When InLaRh2 [P63/mmc] is calculated with DFT-r2SCAN, the worst-axis ρ_0λ is 19.4 ×10⁻¹⁶ Ω m².

When Mg6ZnIn [P-6m2] is calculated with DFT-r2SCAN, the worst-axis ρ_0λ is 14.1 ×10⁻¹⁶ Ω m².

When Al3Au5 [P4/mmm] is calculated with DFT-r2SCAN, the worst-axis ρ_0λ is 30.0 ×10⁻¹⁶ Ω m².

We ran DFT-r2SCAN on Nd2Ir7 [R-3m] and found that its worst-axis ρ_0λ is 21.0 ×10⁻¹⁶ Ω m².

We ran DFT-r2SCAN on AlN3Ti2V2 [P63/mmc] and found that its worst-axis ρ_0λ is 91.8 ×10⁻¹⁶ Ω m².

We ran DFT-r2SCAN on Ir3La2RhSi4 [P-4m2] and found that its worst-axis ρ_0λ is 36.3 ×10⁻¹⁶ Ω m².

We ran DFT-r2SCAN on Au8Ge2Zn [C2/m] and found that its worst-axis ρ_0λ is 16.2 ×10⁻¹⁶ Ω m².

When YIrSi2 [Cmcm] is calculated with DFT-r2SCAN, the worst-axis ρ_0λ is 40.6 ×10⁻¹⁶ Ω m².

When ScPtIn [P-62m] is calculated with DFT-r2SCAN, the worst-axis ρ_0λ is 22.0 ×10⁻¹⁶ Ω m².

We ran DFT-r2SCAN on Mg2Ge [P-62m] and found that its worst-axis ρ_0λ is 61.0 ×10⁻¹⁶ Ω m².

We ran DFT-r2SCAN on La2SnZn [P4/mmm] and found that its worst-axis ρ_0λ is 25.2 ×10⁻¹⁶ Ω m².

We ran r2SCAN+rVV10 on AgS4 [C2/m] and found that its worst-axis ρ_0λ is 607 ×10⁻¹⁶ Ω m².